{"compound": "Si22.8Al9.4Zr7.1O34.6N26.1 glass", "method": "DFT-r2SCAN", "remark": "a learned potential made the glass", "dielectric constant κ (static)": 9.609}